Simulation summary

Compound; Symmetry; Case; Method; Tensile surface stress averaged over directions [N/m]
CuGd2O14S2Te2; P-1; (010)-oriented surface, O termination above O and GdSO2Te; r2SCAN meta-GGA; 0.0
SbAsS3; Pnma; (101) surface, ending in S over S; r²SCAN+rVV10; 0.2
Pb2MoO5; C2/m; (11-1) surface, ending in Pb over O; r2SCAN meta-GGA; 0.2
Ca2F2O2; C2/m; (001)-oriented surface, F termination above Ca; r2SCAN meta-GGA; 1.7
β-Ti3Au; Pm-3n; (110) surface, ending in half a plane of Au over Ti; r2SCAN meta-GGA; 1.9
Ca2NSbZn; P4/mmm; (001)-oriented surface, half a layer of ZnSb termination above Ca2N; r2SCAN meta-GGA; 0.6
L12 TaCo3; Pm-3m; (110) surface, ending in half a plane of Co over TaCo; r2SCAN meta-GGA; 1.5
orthorhombic Ni3Sn2; -; (101)-oriented surface, Sn termination above 2 Ni; r2SCAN meta-GGA; 2.0
CeGa3Pd; Cmcm; (110)-oriented surface, Ga termination above 2 Ga; r2SCAN meta-GGA; 1.4
zirconium silicon selenide; P4/nmm; (001)-oriented surface, Se termination above Zr; r2SCAN meta-GGA; 1.8
PdYZn2; Cmcm; (010)-oriented surface, Y termination above 2 Zn; r2SCAN meta-GGA; 1.0
Co2Ga2Ge; P-3m1; (0001) surface, ending in Ga over Co; r2SCAN meta-GGA; 2.7